Computed values

At the r2SCAN+rVV10 level, Ta2CTe2 (space group P-3m1) shows a plasma frequency of 2.63 eV, a rms Fermi velocity of 5.54 ×10⁵ m/s, a resistivity times mean free path of 41.7 ×10⁻¹⁶ Ω m², a lowest plasma frequency of 1.01 eV, a highest plasma frequency of 3.14 eV and a resistivity times mean free path along best axis of 29.9 ×10⁻¹⁶ Ω m².
At the DFT (r2SCAN) level, monoclinic La2(CN2)3 (space group C2/m) shows a bulk modulus of 89 GPa.